Calculated properties

According to r²SCAN+U, BaMn(BO3)2 [R-3] has a vibrational entropy at 50 K of 13 J/(mol K), a vibrational entropy at 100 K of 42 J/(mol K), a vibrational entropy at 200 K of 105 J/(mol K), a vibrational entropy at 298 K of 160 J/(mol K), a vibrational entropy at 600 K of 291 J/(mol K) and a vibrational entropy at 1000 K of 406 J/(mol K).

At the r²SCAN+rVV10 level, a-HfO2-Al2O3-SiO2-ZrO2 (molar ratio 41.4:18.3:30.8:9.5) (remark: a learned potential made the glass) shows a vibrational entropy at 300 K of 1.98 k_B per atom and a ZPE of 84.1 meV/atom.

According to r²SCAN, Ce5YP6 [C2/m] has an energy above the convex hull of 5 meV/atom, a cohesive energy per atom of 5.47 eV/atom, an electronic DOS g(E_F) of 1.07 per eV per atom, a γ_bare of 30.1 mJ/(mol K²) and a calculated density of 5.31 g/cm^3.

At the r²SCAN level, Ca3PdZn8 [R-3m] shows an energy above the convex hull of 3 meV/atom, a cohesive energy per atom of 2.21 eV/atom, an electronic DOS g(E_F) of 0.43 per eV per atom, a γ_bare of 12.2 mJ/(mol K²) and a calculated density of 5.73 g/cm^3.

According to r²SCAN, EuMnH5 [Pnma] has an energy above the convex hull of 0.0 meV/atom, a cohesive energy per atom of 2.81 eV/atom, an electronic DOS g(E_F) of 0.14 per eV per atom, a γ_bare of 2.31 mJ/(mol K²) and a calculated density of 5.80 g/cm^3.

According to r²SCAN+U, Y3MoO6 [R-3] has a vibrational entropy at 50 K of 9 J/(mol K), a vibrational entropy at 100 K of 41 J/(mol K), a vibrational entropy at 200 K of 123 J/(mol K), a vibrational entropy at 298 K of 195 J/(mol K), a vibrational entropy at 600 K of 348 J/(mol K) and a vibrational entropy at 1000 K of 471 J/(mol K).

At the r²SCAN level, LaY3O6 [C2] shows a vibrational entropy at 50 K of 11 J/(mol K), a vibrational entropy at 100 K of 49 J/(mol K), a vibrational entropy at 200 K of 137 J/(mol K), a vibrational entropy at 298 K of 213 J/(mol K), a vibrational entropy at 600 K of 369 J/(mol K) and a vibrational entropy at 1000 K of 493 J/(mol K).

At the r²SCAN level, La4NiSb [P21/m] shows an energy above the convex hull of 70 meV/atom, a cohesive energy per atom of 4.40 eV/atom, an electronic DOS g(E_F) of 0.77 per eV per atom, a γ_bare of 10.86 mJ/(mol K²), a calculated density of 6.34 g/cm^3 and a formation energy with SOC of -0.583 eV/atom.

At the GGA-PBEsol level, YScV2O8 [I-4] shows a direction-averaged optical dielectric constant of 5.636, a coefficient of linear expansion at 300 K averaged over the three principal axes of 7.343 ×10⁻⁶ K⁻¹, a Gruneisen gamma at 300 K of 1.262, a Cp (300 K) of 224.0 J/(mol K), an entropy (298.15 K) of 214.3 J/(mol K) and a static refractive index n(0) averaged over directions of 2.374.

At the PET-OMAD-S (machine-learned potential) level, SnPb2SiO8 [C2/m] shows a lowest optical phonon frequency at Γ (imaginary shown as negative) of 65.11 cm⁻¹, a coefficient of linear expansion at 300 K averaged over the three principal axes of 6.059 ×10⁻⁶ K⁻¹, a Gruneisen gamma at 300 K of 1.099, a Cp (300 K) of 228.7 J/(mol K) and an entropy (298.15 K) of 231.0 J/(mol K).

At the r²SCAN level, Sr3Co4Sn4 [I-43m] shows an energy above the convex hull of 210 meV/atom, a cohesive energy per atom of 3.64 eV/atom, an electronic DOS g(E_F) of 0.47 per eV per atom, a γ_bare of 12.1 mJ/(mol K²), a calculated density of 6.35 g/cm^3 and a formation energy with SOC of -0.245 eV/atom.

According to r²SCAN, TmMo6Se8 [R-3] has an energy above the convex hull of 27 meV/atom, an electronic DOS g(E_F) of 0.49 per eV per atom, a γ_bare of 17.4 mJ/(mol K²) and a calculated density of 7.47 g/cm^3.

At the r²SCAN level, Zr2Ti4C3As3 [C2/c] shows an energy above the convex hull of 97 meV/atom, a cohesive energy per atom of 6.15 eV/atom, an electronic DOS g(E_F) of 0.70 per eV per atom, a γ_bare of 19.8 mJ/(mol K²) and a calculated density of 6.12 g/cm^3.

At the r²SCAN+U level, Cu2Cr2O7 [C2/c] shows an electronic DOS g(E_F) of 0.31 per eV per atom, a γ_bare of 8.1 mJ/(mol K²) and a calculated density of 4.10 g/cm^3.

At the PBEsol+DMFT level, PdNiTe4 [P2/m] (+4.5% shear strain between [001] and [010]) shows a γ_el of 7.062 mJ/(mol K²).

At the r²SCAN level, Ti6TaIr5 [Immm] shows an energy above the convex hull of 19 meV/atom, a cohesive energy per atom of 6.81 eV/atom, an electronic DOS g(E_F) of 0.45 per eV per atom, a γ_bare of 12.8 mJ/(mol K²), a calculated density of 13.11 g/cm^3 and a formation energy with SOC of -0.831 eV/atom.

At the r²SCAN level, Ca2CoIr3Ga4 [P-4m2] shows an energy above the convex hull of 65 meV/atom, a cohesive energy per atom of 4.71 eV/atom, an electronic DOS g(E_F) of 0.47 per eV per atom, a γ_bare of 11.2 mJ/(mol K²), a calculated density of 9.20 g/cm^3 and a formation energy with SOC of -0.526 eV/atom.

According to r²SCAN, LiAcPt2Sn2 [P-3m1] has an energy above the convex hull of 0.0 meV/atom, a cohesive energy per atom of 4.75 eV/atom, an electronic DOS g(E_F) of 0.52 per eV per atom, a γ_bare of 7.32 mJ/(mol K²), a calculated density of 10.6 g/cm^3 and a formation energy with SOC of -0.899 eV/atom.

According to r²SCAN, LuTiO3Cl [C2/m] has a vibrational entropy at 50 K of 10.8 J/(mol K), a vibrational entropy at 100 K of 36.6 J/(mol K), a vibrational entropy at 200 K of 89.4 J/(mol K), a vibrational entropy at 298 K of 132.6 J/(mol K), a vibrational entropy at 600 K of 224.4 J/(mol K) and a vibrational entropy at 1000 K of 297.6 J/(mol K).

At the r²SCAN+U level, Cs2MnP2O7 [Pnma] shows a vibrational entropy at 50 K of 50 J/(mol K), a vibrational entropy at 100 K of 116 J/(mol K), a vibrational entropy at 200 K of 218 J/(mol K), a vibrational entropy at 298 K of 296 J/(mol K), a vibrational entropy at 600 K of 464 J/(mol K) and a vibrational entropy at 1000 K of 606 J/(mol K).

At the r²SCAN+rVV10 level, AgVP2Se6 [P1] shows a heat capacity at constant volume (50 K) of 88 J/(mol K), a heat capacity at constant volume (100 K) of 155 J/(mol K), a heat capacity at constant volume (200 K) of 208 J/(mol K), a heat capacity at constant volume (298 K) of 228 J/(mol K), a heat capacity at constant volume (600 K) of 243 J/(mol K) and a heat capacity at constant volume (1000 K) of 247 J/(mol K).

At the r²SCAN level, BaSr2BiO6 [P21/c] shows an energy above the convex hull of 123 meV/atom, a cohesive energy per atom of 4.64 eV/atom, an electronic DOS g(E_F) of 0.28 per eV per atom, a γ_bare of 6.6 mJ/(mol K²), a calculated density of 6.00 g/cm^3 and a formation energy with SOC of -2.095 eV/atom.

According to r²SCAN, ZnGa2 [I4/mmm] has an energy above the convex hull of 120 meV/atom, a cohesive energy per atom of 2.26 eV/atom, an electronic DOS g(E_F) of 0.35 per eV per atom, a γ_bare of 2.43 mJ/(mol K²) and a calculated density of 6.85 g/cm^3.

At the r²SCAN level, TiSe [P-6m2] shows an energy above the convex hull of 0.0 meV/atom, a cohesive energy per atom of 4.89 eV/atom, an electronic DOS g(E_F) of 0.17 per eV per atom, a γ_bare of 0.80 mJ/(mol K²) and a calculated density of 6.16 g/cm^3.